DFT results

Within PET-MAD-S 1.6 (machine-learned potential), SiSn [Fm-3m] is found to have a unit cell volume of 180.9 Å³ and a number of atoms in the cell of 8.
Co4 Fe1 V3 [I4/mmm, tetragonal] was studied in PBEsol, where its unit cell volume (16 atoms) equals 174.3 Å³.
Within r2SCAN, Mo1 Nb3 Ta2 W6 [Immm, orthorhombic] is found to have a unit cell volume of 397.9 Å³, a number of formula units Z of 2 and a volume per atom of 16.58 Å³.
Within sX-LDA, Na1 S2 Y1 [P$\bar{3}$m1, trigonal] is found to have a unit-cell volume (4 atoms) of 88.35 Å³.
N1 Zr2 [P$\bar{3}$m1, trigonal] was studied in HSE06, where its unit-cell volume equals 48.88 Å³ and its number of formula units Z equals 1.
Within r2SCAN, GaAsO4 [I-4] is found to have a cell volume (12 atoms) of 194.2 Å³ and a volume per atom of 16.18 Å³.
Within PET-OMAD-S (machine-learned potential), Ba4 O1 Te3 [Pm$\bar{3}$m, cubic] is found to have a unit cell volume (8 atoms) of 305.4 Å³ and a volume per atom of 38.17 Å³.
Cd1 Hg1 O2 [C2/m, monoclinic] was studied in optB86b-vdW, where its cell volume equals 129.3 Å³ and its number of formula units Z equals 2.
Within r2SCAN+rVV10, AsTe2 [Pnma] is found to have a cell volume V (12 atoms) of 349.4 Å³.
Within HSEsol, SrAu2SnSe4 [I222] is found to have a cell volume (Z = 2) of 441.9 Å³.
F6 Mn1 W1 [R$\bar{3}$, rhombohedral] was studied in HSE12s, where its unit cell volume (hexagonal axes, 24 atoms) equals 379.8 Å³.
La2Co3Ge [R-3m] was studied in HSE06, where its volume of the conventional unit cell (hexagonal axes) equals 300.8 Å³, its number of atoms in the cell equals 18 and its volume per atom equals 16.71 Å³.
Within revPBE+D3(BJ), In4PN3 [P-43m] is found to have a volume of the unit cell (8 atoms) of 143.5 Å³.
Mn2 Na3 Se6 U1 [C2/m, monoclinic] was studied in r2SCAN, where its volume of the unit cell equals 561.8 Å³ and its number of atoms in the cell equals 24.
Within PET-OMAD-S (machine-learned potential), Hg1 Mg3 S4 [P$\bar{4}$3m, cubic] is found to have a unit cell volume of 185.1 Å³, a number of atoms in the cell of 8 and a volume per atom of 23.14 Å³.
Ni1 Pd1 Sr1 Zn1 [R3m, rhombohedral] was studied in PBEsol, where its unit cell volume (hexagonal axes) equals 244.8 Å³ and its number of formula units Z equals 3.
SrSnO3 [C2/m] was studied in rigid-ion Morse (force field) (remark: doubtful: it relaxed to a cell whose proportions differ from the given one's by over 8%), where its cell volume V (20 atoms) equals 304.7 Å³.
Within r2SCAN, Ag2BeSiSe4 [Pc] is found to have a conventional cell volume of 359.4 Å³ and a number of atoms in the cell of 16.
Within PBEsol, Au2 La3 Na1 O6 [C2/m, monoclinic] is found to have a volume of the conventional unit cell (Z = 2) of 459.4 Å³.
Within r2SCAN+D3(BJ)-ATM, As1 P1 Sr2 Zn1 [Cmc2$_1$, orthorhombic] is found to have a unit-cell volume of 517.0 Å³ and a number of formula units Z of 4.
Within SCAN+rVV10, C3 Nb1 V5 [P31m, trigonal] is found to have a conventional cell volume (9 atoms) of 101.2 Å³.
Within r2SCAN, RhRuSe4 [P21/c] is found to have a conventional cell volume of 216.7 Å³ and a number of atoms in the cell of 12.
Ca1 La2 N1 Si1 [P4/mmm, tetragonal] was studied in r2SCAN, where its volume of the unit cell equals 120.7 Å³ and its number of atoms in the cell equals 5.
Within PBEsol, rock-salt CaO [Fm-3m] is found to have a cell volume V (Z = 4) of 108.9 Å³ and a volume per atom of 13.62 Å³.
Within r2SCAN+rVV10, Hg1 Pd2 Te3 [P$\bar{3}$m1, trigonal] is found to have a unit cell volume of 293.6 Å³ and a number of formula units Z of 2.
zinc blende CdSe [F$\bar{4}$3m, cubic] was studied in PET-OMAD-S (machine-learned potential), where its volume of the unit cell equals 225.2 Å³, its number of formula units Z equals 4 and its volume per atom equals 28.15 Å³.
Within r2SCAN, Cd2 O1 Zr3 [P4$_1$32, cubic] is found to have a cell volume V of 428.6 Å³ and a number of formula units Z of 4.
B2 Fe1 [P6/mmm, hexagonal] was studied in LDA, where its unit-cell volume (3 atoms) equals 20.61 Å³.
Cl1 H2 I3 La2 [P3m1, trigonal] was studied in HSE06+D3, where its volume of the unit cell (8 atoms) equals 228.9 Å³.
Within PBEsol, Ag2 Cd1 Hg1 Rb2 Se4 [C222, orthorhombic] is found to have a unit cell volume of 529.6 Å³, a number of formula units Z of 2 and a volume per atom of 26.48 Å³.
Within PBE, Al1 As1 Ga1 N1 [Pmc2$_1$, orthorhombic] is found to have a conventional cell volume (Z = 2) of 131.3 Å³.
Within PET-OMat-S (machine-learned potential), Mo1 Pt3 [P6$_3$/mmc, hexagonal] is found to have a cell volume V (Z = 2) of 124.1 Å³.